V₅Si (space group R3̄m, rhombohedral); HSE06 hybrid DFT; volume of the conventional unit cell (hexagonal axes) 234.5 Å³; number of formula units Z 3
Sn₅Ge₃ (space group P4̄3m, cubic); GFN1-xTB (tight binding); volume of the conventional unit cell (8 atoms) 236.7 Å³; volume per atom 29.59 Å³
Co2GeSi (space group P21); r2SCAN meta-GGA; volume of the conventional unit cell 90.01 Å³; number of formula units Z 2
Rb₆O₂ClBr (space group Cmmm, orthorhombic); DFT (PBEsol); volume of the conventional unit cell (20 atoms) 625.5 Å³